Computed values

| Formula | Symmetry | Functional | Formation energy per atom [eV per atom] | expt. |
|---|---|---|---|---|
| K3La3Te2S4 | P-3m1, no. 164 | r²SCAN+rVV10 | -2.02 | - |
| AcRu2P2 | I4/mmm | r2SCAN | -1.12 | - |
| NiCr2O4 | I41/amd, no. 141 | r²SCAN+U | -2.03 | NiCr2O4 (phase not stated): formation enthalpy = -342 kcal/mol (298 K) |
| Mn2MoO4 | C2/c, no. 15 | r²SCAN+U+rVV10 | -2.02 | - |
| Rb3TlF6 | R-3, no. 148 | r2SCAN | -2.64 | - |
| zinc blende CuCl | - | r²SCAN+rVV10 | -0.58 | formation enthalpy = -137.2 kJ/mol, or -0.711 eV/atom |
| CdPoO3 | R3c | r²SCAN+rVV10 | -1.21 | - |
| CaAl2O(BO3)2 | R-3c, no. 167 | HSE06 | -2.97 | - |
| rock-salt ZrSe | Fm-3m | r2SCAN | -1.17 | - |
| LiPt2Cu | P63/mmc, no. 194 | r2SCAN | -0.39 | - |
| CaZrGeO5 | P-1, no. 2 | r2SCAN | -2.98 | - |
| KCoO2 | P63/mmc, no. 194 | r2SCAN | -1.42 | - |